Compound	Space group	System	Functional	Remark	Result
Fe4RhPd4	I4/mmm	-	DFT (r2SCAN)	-	Fe 3d partial density of states at the Fermi level per eV per Fe atom 0.62; Rh 4d partial density of states at the Fermi level per eV per Rh atom 0.51; Pd 4d partial density of states at the Fermi level per eV per Pd atom 0.18
SrSn3Se4	Pm	hole-type charge carriers	HSE06+SOC	-	(S²σ/τ)_max at room temperature subject to abs(S) ≥ 100 μV/K 3.6 ×10¹⁰ W/(m K² s); (S²σ/τ)_max at T = 600 K subject to abs(S) ≥ 100 μV/K 7.9 ×10¹⁰ W/(m K² s); (S²σ/τ)_max at T = 900 K subject to abs(S) ≥ 100 μV/K 24 ×10¹⁰ W/(m K² s)
Na3AcNp2Te6	C2/m	-	r2SCAN+rVV10	-	magnetic moment at the Np site 3.86 Bohr magnetons
Pt2AuIn	I4/mmm	-	DFT (r2SCAN)	-	volume-normalised absorption cross-section of a small spherical particle in water over 400–700 nm 19 μm²/μm³; volume-normalised absorption cross-section of a small spherical particle in water over 700–1350 nm 5.7 μm²/μm³
LiSrBi	Pnma	hole-type charge carriers	r2SCAN+SOC	The undoped crystal's own electrons and holes change the coefficient by 10 μV/K or more up to 10¹⁸ per cm³ at 600 K and up to 10¹⁹ at 900 K, and the second set's often at heavier doping and lower temperature too. Those values hang on the gap, and on giving electrons and holes the same relaxation time. r2SCAN usually makes a gap too narrow	max. power factor/τ (T = 300 K) 2.9 ×10¹⁰ W/(m K² s); max. power factor/τ (T = 600 K) 8.7 ×10¹⁰ W/(m K² s); max. power factor/τ (T = 900 K) 16 ×10¹⁰ W/(m K² s)
Mg4CdHgSe6	P1	-	hybrid DFT (HSE06)	-	cell volume per atom 27.2 A^3/atom
Hf2VS2Se4	Cm	sheet, 2 layers	r2SCAN+D3(BJ)	-	average DOS within approximately ±0.2 eV of the Fermi level 0.315 states/eV per atom; electron spin polarization in an energy window around E_F 71.51 %; max. atomic spin moment m_s 1.405 Bohr magnetons
NaGa4	I4/mmm	-	DFT (r2SCAN)	-	free-carrier plasma energy without interband screening 5.62 eV; smallest principal Drude plasma energy ħω_p 2.89 eV; lowest plasmon frequency 13.31 eV; solar energy absorption of an opaque layer 38 %; visible light transmission (VLT) through a 10 nm film 18 %; hyperbolic bandwidth 0.08 eV